- Ga5Pt3Si (No. 15): DFT-r2SCAN energy above hull 1 meV/atom, cohesive energy 4.60 eV/atom, states at Fermi level 0.37 per eV per atom, unenhanced Sommerfeld coefficient 7.83 mJ/(mol K²), density 10.37 g/cm³, formation energy with spin-orbit coupling -0.600 eV/atom
- LaPt2Si2 (P4/nmm): DFT-r2SCAN energy above hull 0.0 meV/atom, cohesive energy 6.11 eV/atom, states at Fermi level 0.49 per eV per atom, unenhanced Sommerfeld coefficient 5.80 mJ/(mol K²), density 10.62 g/cm³, formation energy with spin-orbit coupling -1.177 eV/atom
- Y5Sc3As8 (R-3m): DFT-r2SCAN energy above hull 22 meV/atom, cohesive energy 5.19 eV/atom, states at Fermi level 0.08 per eV per atom, unenhanced Sommerfeld coefficient 3.0 mJ/(mol K²), density 5.29 g/cm³
- Zn3CuCa3 (No. 12): DFT-r2SCAN energy above hull 11 meV/atom, cohesive energy 2.31 eV/atom, states at Fermi level 0.64 per eV per atom, unenhanced Sommerfeld coefficient 10.57 mJ/(mol K²), density 3.88 g/cm³
- Sc8P3NS3 (R-3m): DFT-r2SCAN energy above hull 80 meV/atom, cohesive energy 5.52 eV/atom, states at Fermi level 0.52 per eV per atom, unenhanced Sommerfeld coefficient 18.4 mJ/(mol K²), density 3.38 g/cm³
- Ni4TiSc2Ge4 (No. 71): DFT-r2SCAN energy above hull 48 meV/atom, cohesive energy 4.94 eV/atom, states at Fermi level 0.59 per eV per atom, unenhanced Sommerfeld coefficient 15.3 mJ/(mol K²), density 6.89 g/cm³
- AgPt2PdMg4 (No. 166): DFT-r2SCAN energy above hull 7 meV/atom, cohesive energy 3.85 eV/atom, states at Fermi level 0.31 per eV per atom, unenhanced Sommerfeld coefficient 5.84 mJ/(mol K²), density 9.06 g/cm³, formation energy with spin-orbit coupling -0.673 eV/atom
- Hg2CrTa2S6 (C2/m): r2SCAN+rVV10 energy above hull 86 meV/atom, cohesive energy 4.53 eV/atom, states at Fermi level 0.22 per eV per atom, unenhanced Sommerfeld coefficient 5.6 mJ/(mol K²), density 6.65 g/cm³, formation energy with spin-orbit coupling -0.843 eV/atom
- Pt2YLa (No. 38): DFT-r2SCAN energy above hull 21 meV/atom, cohesive energy 6.14 eV/atom, states at Fermi level 0.64 per eV per atom, unenhanced Sommerfeld coefficient 6.00 mJ/(mol K²), density 10.83 g/cm³, formation energy with spin-orbit coupling -1.255 eV/atom
- In3Au2PtScY2 (No. 38): DFT-r2SCAN energy above hull 9 meV/atom, cohesive energy 4.47 eV/atom, states at Fermi level 0.44 per eV per atom, unenhanced Sommerfeld coefficient 9.27 mJ/(mol K²), density 9.85 g/cm³, formation energy with spin-orbit coupling -0.932 eV/atom
- ZnAg2Zr3 (No. 123): DFT-r2SCAN energy above hull 104 meV/atom, cohesive energy 4.13 eV/atom, states at Fermi level 0.68 per eV per atom, unenhanced Sommerfeld coefficient 9.66 mJ/(mol K²), density 7.84 g/cm³
- ZnRhAcCa (No. 38): DFT-r2SCAN energy above hull 0.0 meV/atom, cohesive energy 3.63 eV/atom, states at Fermi level 0.58 per eV per atom, unenhanced Sommerfeld coefficient 5.44 mJ/(mol K²), density 6.93 g/cm³, formation energy with spin-orbit coupling -0.508 eV/atom
- Ga3CuHf4 (No. 25): DFT-r2SCAN energy above hull 47 meV/atom, cohesive energy 5.19 eV/atom, states at Fermi level 0.69 per eV per atom, unenhanced Sommerfeld coefficient 13.04 mJ/(mol K²), density 11.28 g/cm³, formation energy with spin-orbit coupling -0.461 eV/atom
- Sc3Y2Si4 (No. 62): DFT-r2SCAN energy above hull 0.0 meV/atom, cohesive energy 5.23 eV/atom, states at Fermi level 0.79 per eV per atom, unenhanced Sommerfeld coefficient 16.83 mJ/(mol K²), density 3.85 g/cm³
- Mn12Ge4N3 (No. 83): DFT-r2SCAN energy above hull 7 meV/atom, cohesive energy 3.95 eV/atom, states at Fermi level 0.52 per eV per atom, unenhanced Sommerfeld coefficient 23.6 mJ/(mol K²), density 6.55 g/cm³
- CaLa2Ni4Al2 (C2/m): DFT-r2SCAN energy above hull 30 meV/atom, cohesive energy 4.39 eV/atom, states at Fermi level 0.58 per eV per atom, unenhanced Sommerfeld coefficient 12.33 mJ/(mol K²), density 5.72 g/cm³
- Ag2RuLa5 (No. 55): DFT-r2SCAN energy above hull 9 meV/atom, cohesive energy 4.23 eV/atom, states at Fermi level 0.92 per eV per atom, unenhanced Sommerfeld coefficient 17.36 mJ/(mol K²), density 7.03 g/cm³
- HgAg2GeTe4 (No. 121): r2SCAN+rVV10 energy above hull 12 meV/atom, cohesive energy 2.73 eV/atom, states at Fermi level 0.016 per eV per atom, unenhanced Sommerfeld coefficient 0.32 mJ/(mol K²), density 6.56 g/cm³, formation energy with spin-orbit coupling -0.085 eV/atom
- GaCuRhMg (No. 216): DFT-r2SCAN energy above hull 109 meV/atom, cohesive energy 3.87 eV/atom, states at Fermi level 0.42 per eV per atom, unenhanced Sommerfeld coefficient 3.96 mJ/(mol K²), density 7.79 g/cm³
- Ni15Mn2Ca2 (No. 166): DFT-r2SCAN energy above hull 34 meV/atom, cohesive energy 4.33 eV/atom, states at Fermi level 0.94 per eV per atom, unenhanced Sommerfeld coefficient 42.2 mJ/(mol K²), density 7.37 g/cm³
- SnLa4As2 (No. 122): r2SCAN+rVV10 energy above hull 50 meV/atom, cohesive energy 5.11 eV/atom, states at Fermi level 0.90 per eV per atom, unenhanced Sommerfeld coefficient 14.84 mJ/(mol K²), density 6.58 g/cm³, formation energy with spin-orbit coupling -1.326 eV/atom
- Y8S11 (No. 63): DFT-r2SCAN energy above hull 4 meV/atom, cohesive energy 5.83 eV/atom, states at Fermi level 0.15 per eV per atom, unenhanced Sommerfeld coefficient 6.5 mJ/(mol K²), density 4.06 g/cm³
- BiGa3Pd4La2 (No. 115): DFT-r2SCAN energy above hull 111 meV/atom, cohesive energy 4.31 eV/atom, states at Fermi level 0.56 per eV per atom, unenhanced Sommerfeld coefficient 13.2 mJ/(mol K²), density 8.90 g/cm³, formation energy with spin-orbit coupling -0.794 eV/atom
- Cu2MnSc3 (No. 123): DFT-r2SCAN energy above hull 35 meV/atom, cohesive energy 4.04 eV/atom, states at Fermi level 0.59 per eV per atom, unenhanced Sommerfeld coefficient 8.40 mJ/(mol K²), density 4.93 g/cm³